Ga5P4Sb (I-4m2, no. 119)
functional: DFT (r2SCAN)
volume of the conventional unit cell: 435.9 Å³
number of formula units Z: 2

Nb2Se5 (C2/m, no. 12)
functional: DFT (PBEsol)
remark: doubtful
volume of the conventional unit cell: 417.4 Å³
number of formula units Z: 2
volume per atom: 29.81 Å³

alpha-GeTe (R3m, no. 160)
functional: BLYP
volume of the conventional unit cell (hexagonal axes, Z = 3): 204.7 Å³

Al4P2AsSb (I-4)
functional: PET-OMAD-S (machine-learned potential)
volume of the conventional unit cell: 366.9 Å³
number of formula units Z: 2